Calculated properties

At the DFT (r2SCAN) level, Cs3CdH4F (I4/mcm) shows a unit cell volume of 849.6 Å³, a number of formula units Z of 4 and a volume per atom of 23.60 Å³. At the MS1 level, Dy2Si2O7 (C2/m) shows a unit-cell volume (Z = 2) of 291.4 Å³. According to DFT (PBE), Ga2SeS (R3m) has a unit cell volume (hexagonal axes) of 324.0 Å³ and a number of formula units Z of 3. At the DFT (r2SCAN) level, AlPO4 (P-6m2) shows a volume of the unit cell (6 atoms) of 90.30 Å³. At the OFR2 level, NbPt (Amm2) shows a cell volume V of 195.7 Å³, a number of formula units Z of 6 and a volume per atom of 16.31 Å³. At the hybrid DFT (HSE06) level, In5PAs2Sb2 (C2/m) shows a unit-cell volume of 490.6 Å³ and a number of formula units Z of 2. At the DFT (r2SCAN) level, Nb3GaSi (Cmmm) shows a volume of the conventional unit cell (20 atoms) of 326.0 Å³. At the DFT (r2SCAN) level, Sr4SnO6 (R-3c) shows a unit cell volume (hexagonal axes, Z = 6) of 1027 Å³. According to DFT (r2SCAN), NbTiSe4 (Cmmm) has a cell volume V of 277.7 Å³ and a number of atoms in the cell of 12. At the DFT (PBEsol) level, TaAs2 (P6422) shows a volume of the conventional unit cell (Z = 3) of 147.5 Å³ and a volume per atom of 16.38 Å³. According to PET-OMat-S (machine-learned potential), Mg3Rh2CuIn3 (P-62m) has a volume of the unit cell of 162.3 Å³ and a number of formula units Z of 1. At the SOGGA11 level, YNiP2 (I-4m2) shows a cell volume (8 atoms) of 138.7 Å³.